Computed values

Within r²SCAN, Ca3Co4Ga4 [I-43m] is found to have a plasmonic quality −ε1/ε2 at 633 nm of 0.05, a sunlight absorbed by an opaque piece of 45 %, a daylight through a 10 nm film of 29 % and a mean interband ε2 from 800 to 2500 nm of 37.